{"compound": "silver copper tantalum selenide (AgCu2TaSe4)", "space_group": "P-42m", "method": "DFT-r2SCAN", "B_0 [GPa]": 31}
{"compound": "intermetallic TiTa4", "space_group": "R-3m", "method": "DFT-r2SCAN", "B_0 [GPa]": 180}
{"compound": "half-Heusler yttrium palladium bismuthide", "space_group": "F-43m", "method": "DFT-r2SCAN", "B_0 [GPa]": 87}
{"compound": "C1 Hf8 N1", "space_group": "Fm-3m", "method": "SevenNet-l3i5 (machine-learned potential)", "B_0 [GPa]": 113}